Computed values

rhombohedral InSiTe [R-3m] was studied in HSE06, where its calculated Eg^dir equals 0.91 eV, its calculated band gap with SOC equals 0.78 eV and its calculated minimum direct band gap with spin-orbit coupling equals 0.78 eV.
tetragonal Al5Ni2Ta [I4/mmm] was studied in r2SCAN, where its formation energy from the elements equals -0.50 eV per atom.